- Cs2MnNpO6 (I4/mmm): r2SCAN+U magnetic moment 0.00 μB/formula unit
- NaV6O15 (Cm, no. 8): r2SCAN total magnetic moment 0.99 μB per formula unit
- LiBaP (P63/mmc, no. 194): r2SCAN total magnetic moment 0.00 μB per formula unit
- Mg2NiAs2O8 (P21/c, no. 14): r2SCAN magnetic moment 0.00 μB/formula unit
- Heusler MnCo2Sn: PBEsol total magnetic moment per formula unit 5.01 μB
- BeTh(BO3)2 (C2/c, no. 15): r2SCAN net magnetic moment 0.00 μB/formula unit
- ZrCo2Al (Pm-3m, no. 221): WC (remark: another spin order may be lower) magnetic moment 0.95 μB/formula unit
- NaLi2Ga (Fm-3m, no. 225): r2SCAN magnetic moment per formula unit 0.00 μB